Calculated properties

crystal	space group	case	method	remark	result
triclinic C₁₆H₁₂N₂O₂	P-1, #2	-	r²SCAN+rVV10	-	Pugh's ductility index (B/G) 2.18; longitudinal sound velocity 4.14 km/s; transverse elastic wave velocity vt 2.21 km/s; Debye sound velocity vD 2.46 km/s; ΘD 355 K; κ_min 1.1 W/m·K
tetragonal AlCuSc₂	P4/mmm, #123	-	r2SCAN meta-GGA	-	interband part of Im ε(ω) at a photon energy of 3 eV 9.7; interband part of Im ε(ω) at a photon energy of 5 eV 9.6
monoclinic UAcK₂S₄	P2/m, #10	-	r²SCAN+rVV10	-	theoretical bandgap energy 0.15 eV
trigonal Sn₃Mg₃S₂Se₄	P-3m1, #164	-	DFT (PBEsol)	-	elastic tensor component C33 108.5 GPa; elastic tensor component C44 41.23 GPa; Poisson's ratio (Voigt–Reuss–Hill average) 0.298; longitudinal sound velocity vl (polycrystalline) 4.417 km/s; polycrystalline shear wave velocity 2.368 km/s; elastic Debye temperature θD 279.8 K
triclinic K₂NaH₂IO₆·4H₂O	P-1, #2	-	r²SCAN+rVV10	-	sodium electric field gradient (Vzz) -0.40 ×10²¹ V/m²; Na-site field-gradient asymmetry parameter 0.69; magnitude of CQ(Na) 0.993 MHz; highest-frequency Na NQR line 0.535 MHz; iodine electric field gradient (Vzz) 8.31 ×10²¹ V/m²; I-site field-gradient asymmetry parameter 0.95
monoclinic Pt₃Mg₂O₈	C2/m, #12	antisite magnesium on the platinum sublattice, lattice site 2a (0 0 0), host decomposition products as atomic reservoirs	r²SCAN with HSE06 band edges	-	defect formation energy E^f for a mid-gap Fermi level 0.32 eV
W4Mo	I4/m	-	r2SCAN meta-GGA	-	mean atoms-in-molecules (AIM) basin volume for W 16.1 Å3; mean atoms-in-molecules (AIM) basin volume for Mo 14.8 Å3
tetragonal Mn₃Ti₂Gd	P4/mmm, #123	-	DFT (PBEsol)	not the ground state	min. optical phonon freq. at Γ (imag. as negative) 66.34 cm⁻¹